Simulation summary

## Na4MgGe2S6 (C2, #5)
r²SCAN shifted to the HSE06 gap results
index of refraction at 35° to the a-axis for a wavelength of 589 nm: 2.18
principal index of refraction at λ = 589 nm with vibration direction 18° from c: 2.22
refractive index along the b axis at 589 nm: 2.26